Computed values

Bi₂EuCaCs₂ (P4̄m2, no. 115)
functional: r2SCAN+rVV10 shifted to the HSE06 gap
theoretical onset above band gap: 0.18 eV
onset of direct absorption at 10 per μm: 3.18 eV
direct absorption at 589 nm: 4.7 per μm
efficiency of an ideal solar cell 0.5 μm thick by direct absorption: 24.9 %

SnAlNaTeSe₃ (P1, no. 1), under an applied pressure of 4 GPa
functional: DFT (PBEsol)
lowest optical phonon at the zone centre (negative if imaginary): 46.83 cm⁻¹
mean electronic relative permittivity: 8.528
long-wavelength refractive index (mean over directions): 2.920

Ti₃Hf₃CN₂ (P31m, no. 157)
functional: HSE06 hybrid DFT
theoretical band gap: 0.00 eV

hexagonal strontium nickelate, +1.5% uniaxial strain parallel to [11̄00]
functional: DFT (PBEsol)
remark: doubtful
hole mass (harmonic mean over directions): 3.319 m_e